{"compound": "Ga4TiO8", "space_group": "C2/m", "method": "DFT (r2SCAN)", "elastic constant (C46) [GPa]": -8.6}
{"compound": "ScMg15 intermetallic", "space_group": "P-6m2", "method": "DFT (r2SCAN)", "elastic constant (C11) [GPa]": 69.8, "elastic constant (C12) [GPa]": 35.1, "elastic constant (C13) [GPa]": 17.3, "elastic constant (C33) [GPa]": 90.4, "elastic constant (C44) [GPa]": 24.1}
{"compound": "europium bismuth sulfide (Eu2BiS4)", "space_group": "Pnma", "method": "DFT (r2SCAN)", "elastic constant (C11) [GPa]": 111, "elastic constant (C12) [GPa]": 39.7, "elastic constant (C13) [GPa]": 38.0, "elastic constant (C22) [GPa]": 115, "elastic constant (C23) [GPa]": 42.5, "elastic constant (C33) [GPa]": 98.8}
{"compound": "Hf4Zn2In5 intermetallic", "space_group": "P2/m", "method": "DFT (r2SCAN)", "elastic constant (C46) [GPa]": 6.0}
{"compound": "Ti4SbPN2", "space_group": "P-6m2", "method": "DFT (r2SCAN)", "elastic constant (C11) [GPa]": 237, "elastic constant (C12) [GPa]": 160, "elastic constant (C13) [GPa]": 129, "elastic constant (C33) [GPa]": 283, "elastic constant (C44) [GPa]": 123}
{"compound": "manganese vanadium oxide (MnV3O8)", "space_group": "C2", "method": "r2SCAN+U", "elastic constant (C46) [GPa]": 0.0}
{"compound": "ErCuAl", "space_group": "P-62m", "method": "DFT (r2SCAN)", "elastic constant (C11) [GPa]": 145, "elastic constant (C12) [GPa]": 56.3, "elastic constant (C13) [GPa]": 78.1, "elastic constant (C33) [GPa]": 123, "elastic constant (C44) [GPa]": 71.8}
{"compound": "zirconium aluminum nitride (Zr6AlN)", "space_group": "R-3", "method": "DFT (r2SCAN)", "elastic constant (C11) [GPa]": 177, "elastic constant (C12) [GPa]": 78.9, "elastic constant (C13) [GPa]": 71.6, "elastic constant (C33) [GPa]": 216, "elastic constant (C44) [GPa]": 40.1, "elastic constant (C14) [GPa]": 9.0}
{"compound": "ZrNb(PO4)3", "space_group": "R3c", "method": "DFT (r2SCAN)", "elastic constant (C11) [GPa]": 211, "elastic constant (C12) [GPa]": 108, "elastic constant (C13) [GPa]": 83.3, "elastic constant (C33) [GPa]": 74.0, "elastic constant (C44) [GPa]": 53.9, "elastic constant (C14) [GPa]": -14.3}
{"compound": "HfPd6Cu intermetallic", "space_group": "P4/mmm", "method": "DFT (r2SCAN)", "elastic constant (C11) [GPa]": 280, "elastic constant (C12) [GPa]": 104, "elastic constant (C13) [GPa]": 164, "elastic constant (C33) [GPa]": 223, "elastic constant (C44) [GPa]": 95.0, "elastic constant (C66) [GPa]": 23.7}
{"compound": "BaBeAsH", "space_group": "P4/nmm", "method": "DFT (r2SCAN)", "elastic constant (C11) [GPa]": 104, "elastic constant (C12) [GPa]": 22.9, "elastic constant (C13) [GPa]": 35.5, "elastic constant (C33) [GPa]": 78.6, "elastic constant (C44) [GPa]": 39.4, "elastic constant (C66) [GPa]": 30.7}
{"compound": "rubidium tungsten chloride (RbW3Cl9)", "space_group": "P-3", "method": "r2SCAN+U", "elastic constant (C15) [GPa]": -2.2}
{"compound": "ZnTaO3F", "space_group": "P-1", "method": "DFT (r2SCAN)", "elastic constant (C11) [GPa]": 191, "elastic constant (C12) [GPa]": 18.8, "elastic constant (C13) [GPa]": 87.4, "elastic constant (C22) [GPa]": 103, "elastic constant (C23) [GPa]": 89.6, "elastic constant (C33) [GPa]": 262}
{"compound": "Ca2La3 intermetallic", "space_group": "R-3m", "method": "DFT (r2SCAN)", "elastic constant (C11) [GPa]": 45.9, "elastic constant (C12) [GPa]": 13.2, "elastic constant (C13) [GPa]": 5.5, "elastic constant (C33) [GPa]": 47.2, "elastic constant (C44) [GPa]": 9.5, "elastic constant (C14) [GPa]": -5.5}
{"compound": "barium palladium oxide (Ba3Pd2O7)", "space_group": "I4/mmm", "method": "DFT (r2SCAN)", "elastic constant (C11) [GPa]": 204, "elastic constant (C12) [GPa]": 85.5, "elastic constant (C13) [GPa]": 64.8, "elastic constant (C33) [GPa]": 214, "elastic constant (C44) [GPa]": 46.5, "elastic constant (C66) [GPa]": 65.1}
{"compound": "MgZr9In2 intermetallic", "space_group": "P4/mmm", "method": "DFT (r2SCAN)", "elastic constant (C11) [GPa]": 138, "elastic constant (C12) [GPa]": 71.5, "elastic constant (C13) [GPa]": 70.8, "elastic constant (C33) [GPa]": 138, "elastic constant (C44) [GPa]": 67.0, "elastic constant (C66) [GPa]": 66.3}